DFT results

[r2SCAN+U] Sr3YCrO6 [No. 167]: formation energy from the elements = -3.16 eV/atom
[r2SCAN] tetragonal Zn3P2: theoretical smallest valence-to-conduction band separation at the same k-point = 0.68 eV; vs observed: band gap 1.5 eV (300 K, direct)
[PBEsol] Al3NPAs [Imm2], +0.5% uniaxial strain along [010]: V/N = 17.1 Å³ per atom
[r2SCAN] cubic Laves phase PuAl2: bulk modulus K = 78 GPa
[r2SCAN+D3(BJ)-ATM] IrBiSe (001) surface [No. 198], 6.3 Å film: surface ionization energy = 4.74 eV
[r2SCAN] Sc2Ru5B4 [No. 55]: average QTAIM atomic volume of Sc = 9.3 Å³, average QTAIM atomic volume of Ru = 15.3 Å³, average QTAIM atomic volume of B = 8.0 Å³
[r2SCAN] Sc2ZrAl3 [No. 74]: EFG Vzz (Zr) = 2.15 ×10²¹ V/m², asymmetry parameter η of the Zr EFG tensor = 0.70, Zr quadrupolar coupling constant CQ (absolute value) = 9.16 MHz, highest ν_NQR(Zr) = 2.55 MHz
[PET-MAD-S 1.6 (machine-learned potential)] Y4O [No. 221], neutral yttrium vacancy (12-fold site), 35-atom cell, Y-rich: ΔEf = 1.26 eV